DFT results

[r²SCAN+U] NH4Fe(HAsO4)2 (space group P-1): unit cell volume (54 atoms) = 534.1 Å³, volume per atom = 9.890 Å³